Simulation summary

Calculations on Mg2Al (#63) with r²SCAN yield an interband contribution to ε2 at 0.5 eV of 79, an interband contribution to ε2 at 0.75 eV of 61, an interband contribution to ε2 at 1 eV of 69, an interband contribution to ε2 at 1.25 eV of 57, an interband contribution to ε2 at 1.5 eV of 39 and an interband contribution to ε2 at 2 eV of 16.

Calculations on hole carriers in AgZnGaSe3 (#8) with HSE06+SOC yield a Seebeck coefficient S at T = 300 K and doping concentration 1e+18 cm⁻³ of 573 μV K⁻¹, a Seebeck coefficient S at T = 300 K and doping concentration 1e+19 cm⁻³ of 375 μV K⁻¹, a Seebeck coefficient S at T = 300 K and doping concentration 1e+20 cm⁻³ of 178 μV K⁻¹ and a Seebeck coefficient S at T = 300 K and doping concentration 1e+21 cm⁻³ of 31 μV K⁻¹.

Calculations on SrAgGa2Sn (#44) with r²SCAN yield a C_abs/V of a small sphere in water (400–700 nm) of 13 μm²/μm³ and a C_abs/V of a small sphere in water (700–1350 nm) of 6.0 μm²/μm³.

With r²SCAN, we obtain for MgRh4Zn2Al (#123) a V/N of 13.6 Å³/atom.

Calculations on ScCl (#166) with r²SCAN yield a ρ_calc of 2.80 g/cc, an energy above the convex hull of competing phases of 17 meV per atom, an E_coh of 4.34 eV per atom and a total DOS at the Fermi energy of 0.62 per eV per atom.

With PBEsol+DMFT, we obtain for Fe3PbSb2 (#187) a largest paramagnetic-state d-shell local moment at long times of 1.945 μ_B, a largest equal-time local magnetic moment of any d shell of 2.394 μ_B and a mass enhancement factor of 4.825.

With r²SCAN, we obtain for CrFeRh4Ga2 (#123) a minimum Fe–Rh interatomic distance of 2.59 Å, a minimum Rh–Ga interatomic distance of 2.59 Å and a minimum Cr–Rh interatomic distance of 2.61 Å.

With r2SCAN+U shifted to the HSE06 gap, we obtain for Tl2NiGeO6 (#12) a calculated optical absorption onset relative to Eg of 0.62 eV, a direct optical absorption onset E_onset at 10 μm⁻¹ of 2.94 eV, a coefficient of direct absorption for 589 nm light of 1.2 per μm and an ideal solar cell efficiency for a 0.5 μm thick absorber with direct absorption only of 16.4 %.